First-principles data

Calculations on Co12HoMg16 (I-43m) with DFT (PBE) yield a volume of the unit cell of 936.7 Å³ and a number of formula units Z of 2.